DFT results

Within PET-MAD-S 1.6 (machine-learned potential), PdPt (P6̄m2, no. 187) is found to have a unit cell volume of 30.46 Å³, a number of formula units Z of 1 and a volume per atom of 15.23 Å³. Bi₂Cd₂Te₅ (P3̄m1, no. 164) was studied in LDA, where its volume of the unit cell equals 277.9 Å³ and its number of formula units Z equals 1. Ga₂Nb₅Zr (P4̄m2, no. 115) was studied in r²SCAN, where its unit-cell volume equals 141.8 Å³ and its number of atoms in the cell equals 8. BiAlS (Cmc2₁, no. 36) was studied in SCAN, where its volume of the unit cell (Z = 4) equals 328.5 Å³. Within r²SCAN+rVV10, CoHf₃Ge₂ (Pnma, no. 62) is found to have a conventional cell volume (24 atoms) of 420.2 Å³. KAg3TeSe (C2/m) was studied in r²SCAN+rVV10, where its unit cell volume equals 613.0 Å³ and its number of formula units Z equals 4. Within MACE-MPA-0 (machine-learned potential), Al₅In₂BN₈ (P3m1, no. 156) is found to have a unit cell volume of 181.5 Å³ and a number of atoms in the cell of 16. wurtzite CdS (P63mc) was studied in Stillinger-Weber (force field), where its unit cell volume equals 99.33 Å³ and its number of atoms in the cell equals 4. Within PBEsol, InHf₂C MAX phase is found to have a unit cell volume of 137.8 Å³ and a number of formula units Z of 2. AlBa₂AsO₆ (Fm3̄m, no. 225) was studied in LDA, where its unit cell volume equals 463.8 Å³, its number of atoms in the cell equals 40 and its volume per atom equals 11.59 Å³. Within r²SCAN, Sn₂YMg (I4/mmm, no. 139) is found to have a cell volume V of 196.2 Å³ and a number of formula units Z of 2. Within r²SCAN, FeNbHf₂ (Amm2, no. 38) is found to have a conventional cell volume (Z = 38) of 2807 Å³. Within HSE06, Zn₄Pt₄AgCuLa₂ (P2/m, no. 10) is found to have a volume of the conventional unit cell of 218.1 Å³ and a number of formula units Z of 1. Within Stillinger-Weber (force field), ZnHgSe₂ (P3m1, no. 156) is found to have a conventional cell volume of 101.1 Å³ and a number of formula units Z of 1. Mo₂BiCsO₈ (P3̄m1, no. 164) was studied in r²SCAN, where its unit cell volume (Z = 1) equals 264.4 Å³. Within PBE, ordered Ga₀.₅Al₀.₅As (Pmn2₁, no. 31) is found to have a unit cell volume of 188.8 Å³ and a number of atoms in the cell of 8. Within WC, V₃HfP₂ (I4mm, no. 107) is found to have a unit cell volume of 164.9 Å³ and a number of formula units Z of 2. ordered In₀.₅Ga₀.₅S₀.₂₅Te₀.₇₅ (Cm, no. 8) was studied in PET-MAD-S 1.6 (machine-learned potential), where its cell volume V (16 atoms) equals 416.0 Å³. Within r²SCAN+rVV10, IrTeBr (R3m, no. 160) is found to have a unit-cell volume (hexagonal axes, Z = 3) of 231.6 Å³. Within r²SCAN+U, Ba2CaWO6 (R-3) is found to have a unit cell volume (hexagonal axes, Z = 3) of 445.5 Å³. Sn₂Hg₂YbCa (P3m1, no. 156) was studied in r²SCAN, where its cell volume equals 156.4 Å³ and its number of formula units Z equals 1. Within r²SCAN, Li₂B₆O₉F₂ (Cc, no. 9) is found to have a conventional cell volume (76 atoms) of 781.3 Å³. Within r²SCAN+SOC, Al₂Cu₂IrRu (Fmm2, no. 42) is found to have a cell volume of 323.7 Å³ and a number of formula units Z of 4. Sc₃SeS₂ (Cmcm, no. 63) was studied in r²SCAN, where its unit cell volume (Z = 4) equals 453.2 Å³ and its volume per atom equals 18.88 Å³. rock salt LuS (Fm3̄m, no. 225) was studied in r²SCAN+D4, where its conventional cell volume equals 151.9 Å³ and its number of formula units Z equals 4. Within revTPSS, CdSnCuO3 (Pmm2) is found to have a cell volume V (Z = 2) of 213.4 Å³. t-HfO₂ was studied in r²SCAN, where its unit cell volume (6 atoms) equals 66.56 Å³. Within HSE06, Hf3ZrIn2 (P-3m1) is found to have a unit cell volume (6 atoms) of 131.4 Å³. TaAg₃S₄ (Pmn2₁, no. 31) was studied in r²SCAN+rVV10, where its unit cell volume equals 366.1 Å³, its number of atoms in the cell equals 16 and its volume per atom equals 22.88 Å³. Within r²SCAN+D3(BJ), Sc₆Se₅S (C2/m, no. 12) is found to have a unit cell volume of 472.1 Å³ and a number of atoms in the cell of 24. Ag₄EuSb₂ (R3̄m, no. 166) was studied in r²SCAN, where its unit cell volume (hexagonal axes) equals 478.0 Å³, its number of formula units Z equals 3 and its volume per atom equals 22.76 Å³. Within rVV10, ZnY2SiN4 (I-42m) is found to have a volume of the unit cell of 233.4 Å³, a number of formula units Z of 2 and a volume per atom of 14.59 Å³.